Computed values

CoNiAgSb4 (C2/m, monoclinic) by PBEsol+DMFT -> Sommerfeld parameter γ 10.570 mJ/(mol K²)
Mn2AlGaN (P4/mmm, tetragonal), on the lattice of Mn2RuGaN by PBEsol+DMFT -> Sommerfeld parameter γ 52.65 mJ/(mol K²)